r²SCAN+rVV10 with HSE06 band edges gives the NaInSe2 (10-14)/Zn2SnO4 (010) [spinel (110)] heterojunction a VBM of NaInSe2 relative to Zn2SnO4 of 0.867 eV and a CBM of NaInSe2 relative to Zn2SnO4 of -0.167 eV.